Computed values

Rb2TlLu(PO4)2 (P-3m1, #164) by r²SCAN → volume of the conventional unit cell 223.2 Å³, number of atoms in the cell 14
SrCd4Sn2 (Cmmm) by r²SCAN → volume of the conventional unit cell 368.1 Å³, number of atoms in the cell 14
titanium vanadium nickel silicide TiV2NiSi2 (R-3m, #166) by GGA-PBEsol → volume of the conventional unit cell (hexagonal axes) 273.2 Å³, number of atoms in the cell 18
SrCaSi4 (I-4m2) by GGA-PBEsol → volume of the conventional unit cell (12 atoms) 252.2 Å³